Simulation summary

Formula; Symmetry; Theory; Lattice thermal conductivity in r2SCAN at 300 K in the best direction [W/(m K)]
CaGaO(BO3); Ccc2; r2SCAN; 4.07